Computed values

At the an independent-particle absorption spectrum (r2SCAN, shifted to HSE06's gap) level, B4P4N4Se3 (P3, No. 143) shows a birefringence (λ = 589 nm) of 0.037, a real part of the complex refractive index at 589 nm of 1.95 and a calculated absorption onset offset E_onset − Eg of 0.05 eV.